Computed values

fct PtCo / LAK / volume of the unit cell: 28.05 Å³ / number of atoms in the cell: 2 / volume per atom: 14.03 Å³
tantalum niobium germanide TaNb2Ge6 [C222, no. 21] / r²SCAN+SOC / cell volume (Z = 2): 290.1 Å³